Q: What does a learned potential, harmonic, on a structure that the potential relaxed and DFT didn't give for LiBH4 (No. 198)?
A: The ω_upper/ω_lower of the lowest phonon gap (MLIP, 1 if none) is 1.04, the MLIP zero-point energy E_ZPE is 187.9 meV/atom and the vibrational contribution to the entropy at T = 298 K (ML potential) is 76.2 J/(mol K).
In the lab, LiBH4 (Pnma) shows a standard entropy of 75.9 J/(mol K) (298 K).